crystal; space group; functional; electron energy at the onset of rapid impact ionization from G0W0 [eV]; calculated G0W0 quasiparticle gap used in the ionisation rate calculation [eV]; G0W0 onset of fast hole-initiated impact ionisation [eV]; G0W0 quasiparticle lifetime of electrons 15 eV above the conduction band minimum [fs]
strontium molybdenum oxide (Sr3MoO6); R-3; G₀W₀@r2SCAN; 8.93; 4.58; 13.9; 1.20